Simulation summary

At the PBE0 level, cadmium sulphide (P6$_{3}$/mmc) shows a calculated bandgap of 2.5 eV. Experimentally, CdS (P63mc) has a band gap of 2.42 eV (bulk).
At the r2SCAN+rVV10 level, BaCdPb (P6$_{3}$/mmc) shows a crystal density of 7.29 g/cc, a cohesive energy of 2.81 eV/atom and a D(E$_{F}$) of 0.07 per eV per atom.
According to r2SCAN meta-GGA, half-Heusler LiInSi has an average volume per atom of 20 Å³ per atom.
At the r2SCAN meta-GGA level, Y$_{2}$CuTe$_{3}$Cl (P3m1) shows a crystal density of 5.20 g/cc, an E$_{hull}$ (compound itself excluded from the hull) of 88 meV atom⁻¹ and a cohesive energy of 4.33 eV/atom.
At the DFT (PBEsol) level, TiPt$_{2}$ (Cmmm) shows an E$_{form}$ of -0.9 eV/atom.
According to r2SCAN meta-GGA, Rh$_{2}$Ge (Pnma) has a crystal density of 11.08 g/cc, an E$_{hull}$ (compound itself excluded from the hull) of -38 meV atom⁻¹, a cohesive energy of 5.39 eV/atom and a D(E$_{F}$) of 0.79 per eV per atom. In the lab, it shows a density of 11.2 g/cm³ (theoretical).
According to DFT (PBEsol), B2 CaCd (Pm-3m) has an elastic stiffness c44 of 32.96 GPa, a VRH Poisson's ratio of 0.258, a polycrystalline longitudinal sound velocity of 3.685 km s⁻¹, a transverse sound velocity v$_{t}$ of the polycrystalline aggregate of 2.103 km s⁻¹ and a Debye characteristic temperature from elastic data of 232.6 K.
At the DFT (PBE) level, YScAlN$_{3}$ (Imm2) (remark: doubtful: it includes the strain energy of another functional's geometry) shows an E$_{form}$ of -1.5 eV/atom.
According to r2SCAN meta-GGA, sodium trichloride (Pnma) has a net spin moment of 0.0 μB per atom.
According to HSE06@PBE, GeSn2N4 (Pm) has a calculated E$_{g}$ (direct) of 1.677 eV.
At the r2SCAN+rVV10 level, Y2AsPo5 (Amm2) shows a crystal density of 8.60 g/cc, an E$_{hull}$ (compound itself excluded from the hull) of 106 meV atom⁻¹, a cohesive energy of 3.78 eV/atom and a D(E$_{F}$) of 0.44 per eV per atom.
At the r2SCAN+rVV10 level, Be2(BO3)F (R32) shows a calculated bandgap of 6.8 eV.
According to WC, L12 TiIr3 (Pm-3m) has a calculated bandgap of 0.0 eV.
According to r2SCAN meta-GGA, CsIn$_{4}$As$_{2}$ (I4/mmm) has a smallest principal value of the plasma frequency tensor of 2.28 eV, a maximum plasma frequency over all directions of 2.45 eV, a root-mean-square Fermi speed ⟨v_F²⟩^(1/2) of 4.46 10⁵ m/s, a resistivity–mean free path product of 40.9 10⁻¹⁶ Ω m², a minimum ρλ over the transport axes of 38.3 10⁻¹⁶ Ω m² and a resistivity × electron MFP, worst axis of 47.3 10⁻¹⁶ Ω m².
At the r2SCANh level, KLa$_{2}$NiO$_{5}$ (P2$_{1}$/c) shows an average volume per atom of 15 Å³ per atom.
At the r2SCAN+rVV10 level, LiVMo$_{3}$O$_{12}$ (P1) shows an E$_{form}$ of -2.2 eV/atom.
According to r2SCAN+U, Li$_{4}$FeO$_{5}$ (P-1) has an E$_{form}$ of -1.7 eV/atom.
According to r2SCAN meta-GGA, K2AgBiCl6 (Fm-3m) has an average volume per atom of 31 Å³ per atom.
According to HSE06+D3, CsAgTe (Pnma) has a net spin moment of 0.0 μB per atom.
According to PET-OMAD-S (machine-learned potential), rhombohedral antimony (+2% (0001) biaxial strain, out-of-plane dimension fixed) has a strain-induced change in total energy of 7.713 meV atom⁻¹ and a half-trace of the in-plane stress tensor (compression negative) of 2.036 GPa.
According to DFT (PBEsol), Sc2GaN3 (P-3m1) has an a of 3.124 Å, a lattice parameter c of 7.491 Å, a crystal density of 5.289 g/cc and an average nearest-neighbor distance of 2.183 Å.
According to r2SCAN+U, HeFe$_{2}$F$_{6}$ (Fm-3m) has a site magnetic moment (max.) of 4.08 Bohr magnetons, a magnetisation μ$_{0M}$ of 0.00 T and an energy advantage of parallel spin alignment over the best alternative arrangement of -174 meV per magnetic atom.
According to DFT (PBEsol), zinc-blende GaP (F-43m) (+1% biaxial strain in the (001) plane) has a polycrystalline longitudinal sound velocity of 6.062 km s⁻¹, a transverse sound velocity v$_{t}$ of the polycrystalline aggregate of 3.571 km s⁻¹ and a Debye characteristic temperature from elastic data of 431.9 K. Measurements on unstrained GaP (F-43m) find a longitudinal speed of sound of 6.32 km/s (298 K) and a transverse speed of sound of 3.75 km/s. Measurements on unstrained GaP (zincblende, F-43m) find a Debye temperature of 460 K (300 K).
At the r2SCAN+U level, Rb$_{2}$CoPtF$_{6}$ (P4/mmm) shows a crystal density of 5.81 g/cc and an E$_{hull}$ (compound itself excluded from the hull) of 182 meV atom⁻¹.
According to HSE06 hybrid DFT, sodium orthogermanate (P-1) has a calculated direct band gap of 4.75 eV.
According to r2SCAN meta-GGA, TiIr3B (Pm-3m) has a calculated bandgap of 0.0 eV.
At the r2SCAN meta-GGA level, sodium metaborate (R-3m) shows a crystal density of 2.06 g/cc, an E$_{hull}$ (compound itself excluded from the hull) of 164 meV atom⁻¹ and a cohesive energy of 5.51 eV/atom. Measurements on NaBO2 (hexagonal, R-3c) find a density of 2.464 g/cm³.
At the r2SCAN meta-GGA level, CsPb (P4$_{2}$/n) shows a crystal density of 4.50 g/cc and a cohesive energy of 1.97 eV/atom.
According to r2SCAN+U, Mn$_{2}$VO$_{6}$ (P4$_{2}$/mnm) has a site magnetic moment (max.) of 2.72 Bohr magnetons, a magnetisation μ$_{0M}$ of 0.95 T and an energy advantage of parallel spin alignment over the best alternative arrangement of 17 meV per magnetic atom.
According to DFT (PBEsol), Ba$_{2}$Sr$_{2}$Hg (I4/mmm) (wavelength: 555, thickness: 10) has a CIELAB red–green component of 3, a b* color value (+ yellow, − blue) of -1, a C* of 4, a solar absorptance α$_{s}$ (flat surface) of 37 %, a T$_{vis}$ (daylight, 10 nm thick film) of 46 % and a hyperbolic window width ΔE of 0.00 eV.
At the a calculation of effective masses (r2SCAN on HSE06's structure, without spin-orbit coupling) level, chalcopyrite zinc silicon arsenide (I-42d) shows a r²SCAN mean hole effective mass m$_{h}$* of 0.35 m₀, an electron density-of-states effective mass of 0.56 m₀, an electron effective mass in the lightest direction of 0.30 m₀, an electron effective mass in the heaviest direction of 0.66 m₀, a vertical energy gap from the conduction band edge to the next band up of 0.16 eV and a hole density-of-states effective mass of 0.39 m₀.
According to DFT (PBEsol), a neutral molybdenum vacancy defect in ZrMoN$_{2}$ (P-6m2) (32 atoms per supercell) has a DOS within ~0.4 eV of E$_{F}$ of 0.425 states/eV per atom.